Computed values

[r2SCAN] NbPtRu [Cmcm], recoil-free γ-ray resonance absorption by ruthenium-99: Ru IS vs. Ru metal = -0.10 mm/s, nuclear quadrupole coupling constant of ruthenium = 0.03 mm/s
[r2SCAN] Ru2Si2SrY [P4mm], recoil-free γ-ray resonance absorption by ruthenium-99: Ru IS vs. Ru metal = -0.29 mm/s, nuclear quadrupole coupling constant of ruthenium = 0.65 mm/s, EFG V_zz (Ru) = 8.34 ×10²¹ V/m², η_Q(Ru) = 0.20